Calculated properties

formula; space group; functional; result
FeNiSi2; P4/mmm, #123; DFT (r2SCAN); volume of the conventional unit cell (Z = 1) 42.95 Å³
Ca3PBi; Pmm2, #25; r²SCAN+D3(BJ); "conventional cell volume 173.5 Å³; number of atoms in the cell 5"
Pb2CdSnTe4; P4mm, #99; vdW-DF3-opt2; conventional cell volume (Z = 1) 257.6 Å³
C14H24CoN2O15P4; C2/c; r²SCAN+rVV10; unit-cell volume (Z = 4) 2239 Å³
Zr2FeRh; Cmmm, #65; DFT (r2SCAN); unit-cell volume (16 atoms) 273.5 Å³
Ga5AlN5P; Cm; DFT (PBE); volume of the unit cell (24 atoms) 309.9 Å³
LaAlZrO5; C2, #5; DFT (r2SCAN); volume of the unit cell (Z = 20) 1829 Å³
face-centered cubic platinum; -; GFN1-xTB (tight binding); "volume of the conventional unit cell 69.10 Å³; number of atoms in the cell 4"
Cd2OSe; P4/nmm, #129; SevenNet-l3i5 (machine-learned potential); "unit cell volume 157.6 Å³; number of formula units Z 2"
MgAl2P2; P6_3/mmc, #194; DFT (PBEsol); unit-cell volume (10 atoms) 192.7 Å³
Ti2TaNbGe4As4; I4mm; DFT (PBEsol); "unit cell volume 393.1 Å³; number of formula units Z 2"
HgZn3Se2Te2; Cm, #8; DFT-LDA; "volume of the conventional unit cell 426.6 Å³; number of formula units Z 2; volume per atom 26.66 Å³"
CsI2; C2/m; DFT (r2SCAN); "cell volume V 669.1 Å³; number of atoms in the cell 12"
Mg6InSn5; Immm, #71; DFT (r2SCAN); volume of the unit cell (24 atoms) 560.4 Å³
YOsIrB2; F222; DFT (PBE); "volume of the conventional unit cell (Z = 8) 590.4 Å³; volume per atom 14.76 Å³"
InNbS2; P-6m2, #187; DFT (r2SCAN); cell volume (4 atoms) 83.36 Å³
Ca3MgCo2Ni6; Pm; DFT (r2SCAN); "cell volume (12 atoms) 177.1 Å³; volume per atom 14.76 Å³"
CrNb2O7; Cm, #8; PBE+U; "unit cell volume (Z = 6) 822.6 Å³; volume per atom 13.71 Å³"
Ni8Cu3; C2/m; DFT (PBEsol); "unit-cell volume (22 atoms) 233.5 Å³; volume per atom 10.61 Å³"
Fe2Ge; P-62m, #189; PET-OMat-S (machine-learned potential); "unit cell volume 113.6 Å³; number of atoms in the cell 9"
TiMoN2; P-6m2, #187; rSCAN; unit cell volume (4 atoms) 39.31 Å³
LiMgCr6GaC3; P312, #149; DFT (r2SCAN); "unit cell volume 152.9 Å³; number of atoms in the cell 12"
Pt6GaGe; I-42m, #121; hybrid DFT (HSE06); "cell volume 239.9 Å³; number of formula units Z 2; volume per atom 15.00 Å³"
Sr2Co2CP2; C2/m, #12; PET-OMat-S (machine-learned potential); "unit cell volume (14 atoms) 247.3 Å³; volume per atom 17.66 Å³"
Pd2Pt8Ag; C2/m, #12; DFT (r2SCAN); "volume of the conventional unit cell (Z = 2) 338.2 Å³; volume per atom 15.37 Å³"
scandium digermanide (ScGe2); Cmcm, #63; r²SCAN+rVV10; "volume of the conventional unit cell (12 atoms) 218.2 Å³; volume per atom 18.18 Å³"
Ca4Fe; Pm-3m; DFT (PBEsol); "unit cell volume 169.7 Å³; number of formula units Z 1"
IrF3; R-3c; DFT (r2SCAN); "volume of the unit cell (hexagonal axes) 291.7 Å³; number of formula units Z 6"
Co2NiAl3; P4/mmm, #123; DFT (r2SCAN); "unit-cell volume (6 atoms) 68.55 Å³; volume per atom 11.42 Å³"
TiVGe4; F222, #22; DFT (r2SCAN); "volume of the conventional unit cell (24 atoms) 364.1 Å³; volume per atom 15.17 Å³"
HfTaPd10; C2/m, #12; PET-MAD-S 1.6 (machine-learned potential); unit-cell volume (24 atoms) 370.7 Å³
La2NbO5; Pnma, #62; DFT (r2SCAN); "conventional cell volume 510.7 Å³; number of formula units Z 4"